Computed values

- HfNb₂Ru₃ in P4/mmm: GGA-PBEsol lowest optical phonon at the zone centre (negative if imaginary) 76.33 cm⁻¹
- Sc2SiTe in R3m: HSE lowest optical phonon at the zone centre (negative if imaginary) 126.3 cm⁻¹
- Cu2AgZn in P4/mmm, on the lattice of Pd2AgZn: r²SCAN lowest optical phonon at the zone centre (negative if imaginary) 84.12 cm⁻¹
- ZrRuRhGa in F4̄3m: r²SCAN lowest optical phonon at the zone centre (negative if imaginary) 179.0 cm⁻¹
- In₄AlNSb₄ in R3m: PET-OMat-S (machine-learned potential) lowest optical phonon at the zone centre (negative if imaginary) -205.3 cm⁻¹
- TiPtNiZn in I4̄m2, -2.25% [100] uniaxial strain, lateral dimensions fixed: r²SCAN lowest optical phonon at the zone centre (negative if imaginary) 147.4 cm⁻¹
- NaCaCoH6 in F-43m: GGA-PBEsol lowest optical phonon at the zone centre (negative if imaginary) 191.0 cm⁻¹
- HfNbC₂ in P6̄m2: GGA-PBEsol lowest optical phonon at the zone centre (negative if imaginary) 207.2 cm⁻¹, resistivity from phonons at 300 K (in the basal plane) 39.00 μΩ cm, resistivity from phonons at 300 K (along c) 8.741 μΩ cm, electron-phonon coupling constant λ 0.474, electrons' mean free path at 300 K 8.647 nm
- ordered K₀.₇₅Rb₀.₂₅Cl in Cmmm: r²SCAN+D4 lowest optical phonon at the zone centre (negative if imaginary) 51.64 cm⁻¹, mean electronic relative permittivity 2.259, long-wavelength refractive index (mean over directions) 1.503
- LiAlI4 in I-4: GGA-PBEsol lowest optical phonon at the zone centre (negative if imaginary) 28.01 cm⁻¹
- Ni₂SnO₄ in Fd3̄m: rigid-ion Morse (force field) (remark: not the ground state) lowest optical phonon at the zone centre (negative if imaginary) 140.4 cm⁻¹
- BiTlF₆ in R3̄, (101̄0)-plane biaxial strain: +1.2%: GGA-PBEsol lowest optical phonon at the zone centre (negative if imaginary) 59.94 cm⁻¹, mean electronic relative permittivity 3.110, long-wavelength refractive index (mean over directions) 1.764
- Y₃LuB₄ in Cm, (001)-plane biaxial strain: +1.6%: GGA-PBEsol lowest optical phonon at the zone centre (negative if imaginary) 116.0 cm⁻¹
- MgO in R3m, cell parameters taken from ZnO: r²SCAN lowest optical phonon at the zone centre (negative if imaginary) 101.2 cm⁻¹
- CdZn₂STe₂ in I4̄m2, under uniaxial strain of -1.5% in the [001] direction: vdW-DF-C09 lowest optical phonon at the zone centre (negative if imaginary) 26.74 cm⁻¹
- PtPd2Cd in P4/mmm: HSE lowest optical phonon at the zone centre (negative if imaginary) 103.1 cm⁻¹
- TiIr₂Ga in P4/mmm: GGA-PBEsol lowest optical phonon at the zone centre (negative if imaginary) 72.45 cm⁻¹
- SrAl2Te4 in P4/nbm, -1% biaxial strain in the (110) plane: r²SCAN lowest optical phonon at the zone centre (negative if imaginary) 42.41 cm⁻¹, mean electronic relative permittivity 6.441, long-wavelength refractive index (mean over directions) 2.538
- Al₄NSb₃ in I4̄2m, under uniaxial strain of +4.5% in the [110] direction: r²SCAN lowest optical phonon at the zone centre (negative if imaginary) 91.30 cm⁻¹
- ordered GaP₀.₂As₀.₈ in I4̄: r²SCAN lowest optical phonon at the zone centre (negative if imaginary) 96.93 cm⁻¹
- SrAgLiGe₂ in I4̄m2, cell parameters taken from SrAgCuGe₂: GGA-PBEsol lowest optical phonon at the zone centre (negative if imaginary) 78.39 cm⁻¹
- Ti₆SeO₅ in P6̄2m, +2% (101̄0) biaxial strain, out-of-plane dimension fixed: CHGNet 0.3.0 (machine-learned potential) lowest optical phonon at the zone centre (negative if imaginary) 72.15 cm⁻¹
- Sc₂PdCu₂ in I4/mmm: GGA-PBEsol lowest optical phonon at the zone centre (negative if imaginary) 114.7 cm⁻¹
- Sc₃RhZn₂ in P4/mmm: PET-OMat-S (machine-learned potential) lowest optical phonon at the zone centre (negative if imaginary) 97.41 cm⁻¹